{"compound": "Ag2HgSnS2Te2", "space_group": "C2, #5", "method": "rev-vdW-DF2", "volume of the unit cell [Å³]": 461.3, "number of atoms in the cell": 16, "volume per atom [Å³]": 28.83}
{"compound": "TaVCN", "space_group": "R-3m, #166", "method": "SevenNet-0 (machine-learned potential)", "volume of the unit cell (hexagonal axes) [Å³]": 240.9, "number of formula units Z": 6}
{"compound": "Mn2IrCo2CuAl2", "space_group": "P-4m2, #115", "method": "PET-OMat-S (machine-learned potential)", "volume of the unit cell (8 atoms) [Å³]": 100.1}
{"compound": "ZnBr2", "space_group": "P42/nmc", "method": "PBEsol+D3(BJ)", "volume of the unit cell (Z = 2) [Å³]": 150.2}
{"compound": "ScGa3", "space_group": "P6_3/mmc, #194", "method": "r2SCAN", "volume of the unit cell (8 atoms) [Å³]": 137.1}
{"compound": "h-MgO", "space_group": "P6_3/mmc, #194", "method": "rigid-ion Morse (force field)", "volume of the unit cell (Z = 2) [Å³]": 45.21}
{"compound": "Ti3Fe2Si3", "space_group": "P6_3/mcm, #193", "method": "r2SCAN", "volume of the unit cell (16 atoms) [Å³]": 215.0}
{"compound": "NbBr4", "space_group": "C2/m, #12", "method": "r²SCAN+rVV10", "volume of the unit cell (Z = 4) [Å³]": 574.0}
{"compound": "Zn3Al2S5Se", "space_group": "R3, #146", "method": "PBEsol", "volume of the unit cell (hexagonal axes) [Å³]": 684.8, "number of atoms in the cell": 33}
{"compound": "InAl2PAs2", "space_group": "Cm, #8", "method": "PET-OMat-S (machine-learned potential)", "volume of the unit cell (12 atoms) [Å³]": 291.9, "volume per atom [Å³]": 24.32}
{"compound": "Rb3Mg2CdF9", "space_group": "P-3m1, #164", "method": "r2SCAN", "volume of the unit cell (Z = 1) [Å³]": 217.2}
{"compound": "ZrZnPbAl", "space_group": "Pmmm, #47", "method": "PBEsol", "volume of the unit cell [Å³]": 76.71, "number of formula units Z": 1}
{"compound": "MgV2Rh2", "space_group": "I4/mmm, #139", "method": "PBEsol", "volume of the unit cell (10 atoms) [Å³]": 138.0, "volume per atom [Å³]": 13.80}
{"compound": "Li2ZnSe2", "space_group": "P3m1, #156", "method": "r²SCAN+rVV10", "volume of the unit cell [Å³]": 93.70, "number of formula units Z": 1}
{"compound": "Hf3TiZn4", "space_group": "Im-3m", "method": "r2SCAN", "volume of the unit cell (16 atoms) [Å³]": 273.5}
{"compound": "CdMg2Zn2Se5", "space_group": "R3m, #160", "method": "SevenNet-l3i5 (machine-learned potential)", "volume of the unit cell (hexagonal axes) [Å³]": 786.8, "number of atoms in the cell": 30}
{"compound": "Ba2BiSbO6", "space_group": "Cm", "method": "SevenNet-l3i5+D3(BJ) (machine-learned potential)", "volume of the unit cell [Å³]": 644.9, "number of formula units Z": 4}
{"compound": "Rb3LaF6", "space_group": "C2/m, #12", "method": "r2SCAN", "volume of the unit cell (20 atoms) [Å³]": 454.2}
{"compound": "C15 Laves phase BaPd2", "method": "PET-OMAD-S (machine-learned potential)", "volume of the unit cell [Å³]": 497.8, "number of atoms in the cell": 24}
{"compound": "CuNi2Co3", "space_group": "P4/mmm, #123", "method": "HSE06", "volume of the unit cell [Å³]": 69.18, "number of formula units Z": 1}
{"compound": "CsSnI2Br perovskite", "space_group": "P4/mmm", "method": "PET-MAD-S 1.6 (machine-learned potential)", "volume of the unit cell (5 atoms) [Å³]": 225.5}
{"compound": "monoclinic AlNbO4", "space_group": "C2/m, #12", "method": "PBEsol", "volume of the unit cell [Å³]": 282.1, "number of atoms in the cell": 24, "volume per atom [Å³]": 11.75}
{"compound": "Fe5Rh", "space_group": "C2/m, #12", "method": "r2SCAN", "volume of the unit cell [Å³]": 147.4, "number of formula units Z": 2, "volume per atom [Å³]": 12.28}
{"compound": "TaNbO5", "space_group": "I4mm, #107", "method": "r2SCAN", "volume of the unit cell (14 atoms) [Å³]": 264.0}
{"compound": "Mg3Al", "space_group": "I4/mmm, #139", "method": "r2SCAN", "volume of the unit cell (Z = 2) [Å³]": 164.6}
{"compound": "Al2ScN3", "space_group": "P3m1, #156", "method": "r2SCAN", "volume of the unit cell (Z = 2) [Å³]": 140.3}
{"compound": "Zr2Nb5", "space_group": "I4/mmm, #139", "method": "PBEsol", "volume of the unit cell [Å³]": 262.9, "number of atoms in the cell": 14}
{"compound": "Sc2S3", "space_group": "C2/m, #12", "method": "r²SCAN+rVV10", "volume of the unit cell [Å³]": 419.8, "number of atoms in the cell": 20}
{"compound": "ScMgCu2Ga2", "space_group": "P-3m1, #164", "method": "r2SCAN", "volume of the unit cell (6 atoms) [Å³]": 95.94}
{"compound": "Sr2CaMoO6", "space_group": "Fm-3m, #225", "method": "LDA", "volume of the unit cell [Å³]": 538.5, "number of formula units Z": 4}
{"compound": "Sn2BeCd3Se6", "space_group": "P3m1, #156", "method": "HSE06", "volume of the unit cell [Å³]": 352.8, "number of atoms in the cell": 12}
{"compound": "Sc4AsTe3", "space_group": "Cmmm, #65", "method": "PET-OMAD-S (machine-learned potential)", "volume of the unit cell [Å³]": 371.7, "number of formula units Z": 2, "volume per atom [Å³]": 23.23}